Computed values

At the DFT (PBEsol) level, TlAg$_2$Se$_2$ (I4/mmm, tetragonal) shows a formation energy per atom of -0.1 eV per atom.
At the r²SCAN+rVV10 level, C13H19NO5 (P21) shows a computed lowest direct bandgap of 4.66 eV.
At the r²SCAN+rVV10 level, SrTlTeBr (R3m, rhombohedral) shows an E above hull of 47 meV atom⁻¹, a crystal binding energy relative to isolated atoms of 3.57 eV per atom, a density of 5.60 g cm⁻³ and a SOC-corrected formation energy of -1.466 eV per atom.
According to r2SCAN meta-GGA, InBaGe (P3m1, trigonal) has a CIE 1976 lightness of 70, a redness (a*) of 6, a CIELAB b* of -1 and a C* of 6.
At the r2SCAN meta-GGA level, NaRu$_2$P$_4$O$_{14}$ (P-1, triclinic) shows a main component V$_{zz}$ of the EFG tensor at Na of -1.72 ×10²¹ V/m², an asymmetry parameter η of the Na EFG tensor of 0.57, a Na NQCC (absolute value) of 4.32 MHz and a highest ν$_{NQR}$(Na) of 2.27 MHz.
According to r²SCAN+rVV10, Ba$_2$KAsO (P4/mmm, tetragonal) has an energy spacing of the two uppermost valence bands of 0.00 eV.
According to DFT (PBEsol), CuTa$_4$ (Fmmm, orthorhombic) has a lowest Γ-point phonon frequency excluding acoustic modes (imaginary reported as negative) of 47.55 cm-1.
According to r2SCAN meta-GGA, Al$_4$BAs$_3$Sb$_2$ (R3m, rhombohedral) (at 0.5 GPa) has a lowest Γ-point phonon frequency excluding acoustic modes (imaginary reported as negative) of 43.16 cm-1.
According to r2SCAN meta-GGA, Ir$_3$YP$_2$ (C2/m, monoclinic) has a computed electronic band gap E$_g$ with SOC included of 0.00 eV.
According to r2SCAN meta-GGA, PtZnSr$_2$O$_6$ (C2/m, monoclinic) has a T$_C$ of 161 K, a mean-field estimate of the ordering temperature of 223 K, a θ$_{CW}$ of 223 K and a magnon bandwidth W of 100 meV.
At the r²SCAN+rVV10 level, MnKRbSe$_2$S (C2/m, monoclinic) shows a distance between the nearest manganese and sulfur atoms of 2.21 Å, a distance between the nearest manganese and selenium atoms of 2.26 Å, a distance between the nearest potassium and selenium atoms of 3.22 Å and a distance between the nearest rubidium and selenium atoms of 3.46 Å.
According to r2SCAN meta-GGA, GaPdZnO$_4$ (C2/m, monoclinic) (at 300 K) has a κ$_L$ along a in a single 100 nm grain of 5.9 W m⁻¹ K⁻¹, an intragranular κ$_{lat}$ along the b axis (grain size 100 nm) of 4.8 W m⁻¹ K⁻¹ and an intragrain lattice thermal conductivity along c for a grain size of 100 nm of 5.3 W m⁻¹ K⁻¹.